Simulation summary

Ta2Mo2WCrN6 in Cm / PET-OMat-S (machine-learned potential) / cell volume V 241.8 Å³ / number of atoms in the cell 24 / volume per atom 10.07 Å³
Ba2AgB2O6 in C2/m / DFT (r2SCAN) / cell volume V 314.6 Å³ / number of atoms in the cell 22 / volume per atom 14.30 Å³
Ca10Ge16B6O51 in Pba2 / MS2 / cell volume V 1882 Å³ / number of formula units Z 2
holmium scandium selenide HoSc3Se in Pbcm / DFT (r2SCAN) / unit cell volume 496.8 Å³ / number of atoms in the cell 20
O3-sodium chromite in R-3m / MACE-MPA-0+D3(BJ) (machine-learned potential) (remark: not the ground state) / unit-cell volume (hexagonal axes) 127.1 Å³ / number of formula units Z 3
Li2Na2HfTe4 in C222 / PET-OMat-S (machine-learned potential) / conventional cell volume 973.1 Å³ / number of atoms in the cell 18
Mn-Os compound MnOs in Pmma / DFT (r2SCAN) / unit cell volume 53.76 Å³ / number of atoms in the cell 4
Nb-Ir-Ni compound Nb6IrNi in Pm-3 / rev-vdW-DF2 / conventional cell volume 134.3 Å³ / number of formula units Z 1
fcc indium / LAK / conventional cell volume (4 atoms) 115.6 Å³
rubidium cadmium mercury fluoride Rb2CdHgF6 in Fm-3m / WC / unit-cell volume 719.0 Å³ / number of formula units Z 4
PtAu2Zn in Cmm2 / HISS / cell volume 127.1 Å³ / number of atoms in the cell 8
Rb2CuTaTe4 in Fddd / DFT (r2SCAN) / cell volume (64 atoms) 2423 Å³
SrCoNi4 in P-6m2 / PET-OMat-S (machine-learned potential) / unit cell volume 86.94 Å³ / number of formula units Z 1 / volume per atom 14.49 Å³
potassium iridium oxide K24Ir8O33 in Fmm2 / r2SCANh / cell volume V 4558 Å³ / number of formula units Z 4
CdMg2S2Se in Cmc21 / DFT (r2SCAN) / unit cell volume 591.2 Å³ / number of formula units Z 4 / volume per atom 24.63 Å³
W-Rh compound WRh in Pmma / DFT (r2SCAN) / unit cell volume 58.47 Å³ / number of atoms in the cell 4
Ca8N2Sb2SeTe in Amm2 / MACE-MPA-0 (machine-learned potential) / unit cell volume 716.6 Å³ / number of atoms in the cell 28 / volume per atom 25.59 Å³
V2O5 in P21/m / r2SCAN+U+rVV10 / unit cell volume (28 atoms) 370.7 Å³
Ni5VO8 in F-43m / r2SCAN+U / conventional cell volume 563.4 Å³ / number of formula units Z 4
iodine monobromide (IBr) in Cmcm / DFT (r2SCAN) / unit-cell volume 320.9 Å³ / number of formula units Z 4
lead zirconium tin oxide Pb2ZrSnO6 in Fm-3m / DFT-PBE / conventional cell volume (40 atoms) 572.7 Å³ / volume per atom 14.32 Å³
Nb-Cu-Al compound Nb2CuAl3 in R-3m / DFT (r2SCAN) / unit cell volume (hexagonal axes, 18 atoms) 270.8 Å³
IrO12Rb2Te3 in C2/m / DFT (r2SCAN) / volume of the conventional unit cell 519.5 Å³ / number of atoms in the cell 36
spinel Al2HgS4 / DFT (LDA) / conventional cell volume (56 atoms) 1066 Å³
AlS6Sb2Sc in R3m / PET-OMAD-S+D3(BJ) (machine-learned potential) / unit cell volume (hexagonal axes) 609.6 Å³ / number of formula units Z 3 / volume per atom 20.32 Å³
Mg-Cd compound MgCd8 in I4/mmm / hybrid DFT (HSE06) / unit cell volume (18 atoms) 397.4 Å³
CuGe3Te4 in Cmmm / MACE-MPA-0 (machine-learned potential) / volume of the unit cell (Z = 2) 407.7 Å³ / volume per atom 25.48 Å³
zinc-blende GaAs in F-43m / PET-OMAD-S (machine-learned potential) / unit-cell volume 181.7 Å³ / number of atoms in the cell 8
magnesium cadmium sulfide MgCdS2 in P3m1 / PET-MAD-S 1.6 (machine-learned potential) / cell volume 96.03 Å³ / number of formula units Z 1
barium calcium osmium nitride Ba2CaOsN4 in Pmmn / DFT (r2SCAN) / cell volume V (Z = 2) 304.3 Å³
thallium(I) orthovanadate (Tl3VO4) in Imm2 / DFT (LDA) / unit cell volume (16 atoms) 287.3 Å³ / volume per atom 17.96 Å³
Mg3Hf3Ni5Pd in Cmm2 / DFT-PBEsol / unit-cell volume (Z = 2) 369.6 Å³ / volume per atom 15.40 Å³